At the r2SCAN level, niobium aluminum antimonide (Nb5Al2Sb) [I4/mcm] shows a plasma frequency of 2.50 eV, a rms Fermi velocity of 3.82 ×10⁵ m/s, a resistivity times mean free path of 32.0 ×10⁻¹⁶ Ω m², a lowest plasma frequency of 2.50 eV, a highest plasma frequency of 2.52 eV and a resistivity times mean free path along best axis of 31.2 ×10⁻¹⁶ Ω m².
At the r2SCAN level, tantalum niobium nitride (TaNb3N) [P2/m] shows a plasma frequency of 3.94 eV, a rms Fermi velocity of 4.21 ×10⁵ m/s, a resistivity times mean free path of 14.4 ×10⁻¹⁶ Ω m², a lowest plasma frequency of 3.76 eV, a highest plasma frequency of 4.10 eV and a resistivity times mean free path along best axis of 13.2 ×10⁻¹⁶ Ω m².
At the r2SCAN level, the Ca-Pd-Al compound Ca3PdAl3 [C2/m] shows a plasma frequency of 3.58 eV, a rms Fermi velocity of 4.78 ×10⁵ m/s, a resistivity times mean free path of 20.4 ×10⁻¹⁶ Ω m², a lowest plasma frequency of 2.18 eV, a highest plasma frequency of 5.25 eV and a resistivity times mean free path along best axis of 10.5 ×10⁻¹⁶ Ω m².
According to r2SCAN, PdTl2 [I4/mcm] has a plasma frequency of 5.09 eV, a rms Fermi velocity of 7.24 ×10⁵ m/s, a resistivity times mean free path of 15.4 ×10⁻¹⁶ Ω m², a lowest plasma frequency of 4.34 eV, a highest plasma frequency of 5.43 eV and a resistivity times mean free path along best axis of 14.1 ×10⁻¹⁶ Ω m².
At the r2SCAN level, the Fe-Co compound FeCo2 [C2/m] shows a plasma frequency of 6.89 eV, a rms Fermi velocity of 5.52 ×10⁵ m/s, a resistivity times mean free path of 7.61 ×10⁻¹⁶ Ω m², a lowest plasma frequency of 6.75 eV, a highest plasma frequency of 6.99 eV and a resistivity times mean free path along best axis of 6.80 ×10⁻¹⁶ Ω m².
At the r2SCAN level, the Nb-W-Mo compound NbWMo14 [P4/mmm] shows a plasma frequency of 6.81 eV, a rms Fermi velocity of 7.39 ×10⁵ m/s, a resistivity times mean free path of 8.69 ×10⁻¹⁶ Ω m², a lowest plasma frequency of 6.79 eV, a highest plasma frequency of 6.83 eV and a resistivity times mean free path along best axis of 8.67 ×10⁻¹⁶ Ω m².
At the r2SCAN level, the Ca-Au-In compound Ca3Au3In [C2/m] shows a plasma frequency of 3.48 eV, a rms Fermi velocity of 4.88 ×10⁵ m/s, a resistivity times mean free path of 21.9 ×10⁻¹⁶ Ω m², a lowest plasma frequency of 2.63 eV, a highest plasma frequency of 4.01 eV and a resistivity times mean free path along best axis of 16.0 ×10⁻¹⁶ Ω m².
At the r2SCAN+rVV10 level, strontium yttrium telluride (SrY5Te6) [C2/m] shows a plasma frequency of 3.86 eV, a rms Fermi velocity of 5.92 ×10⁵ m/s, a resistivity times mean free path of 20.8 ×10⁻¹⁶ Ω m², a lowest plasma frequency of 3.37 eV, a highest plasma frequency of 4.34 eV and a resistivity times mean free path along best axis of 17.0 ×10⁻¹⁶ Ω m².
At the r2SCAN level, Hf3NiIr2GaAl2 [Amm2] shows a plasma frequency of 1.91 eV, a rms Fermi velocity of 3.00 ×10⁵ m/s, a resistivity times mean free path of 46.8 ×10⁻¹⁶ Ω m², a lowest plasma frequency of 1.04 eV, a highest plasma frequency of 2.93 eV and a resistivity times mean free path along best axis of 23.4 ×10⁻¹⁶ Ω m².
According to r2SCAN, the La-Co-Bi compound La4CoBi [C2/m] has a plasma frequency of 2.17 eV, a rms Fermi velocity of 2.46 ×10⁵ m/s, a resistivity times mean free path of 27.8 ×10⁻¹⁶ Ω m², a lowest plasma frequency of 1.48 eV, a highest plasma frequency of 2.46 eV and a resistivity times mean free path along best axis of 22.0 ×10⁻¹⁶ Ω m².
At the r2SCAN level, MnCu6Al [P-6m2] shows a plasma frequency of 4.12 eV, a rms Fermi velocity of 5.15 ×10⁵ m/s, a resistivity times mean free path of 16.5 ×10⁻¹⁶ Ω m², a lowest plasma frequency of 3.73 eV, a highest plasma frequency of 4.30 eV and a resistivity times mean free path along best axis of 15.5 ×10⁻¹⁶ Ω m².
According to r2SCAN, IrInGe [Pnma] has a plasma frequency of 4.39 eV, a rms Fermi velocity of 5.53 ×10⁵ m/s, a resistivity times mean free path of 15.4 ×10⁻¹⁶ Ω m², a lowest plasma frequency of 4.07 eV, a highest plasma frequency of 4.65 eV and a resistivity times mean free path along best axis of 14.0 ×10⁻¹⁶ Ω m².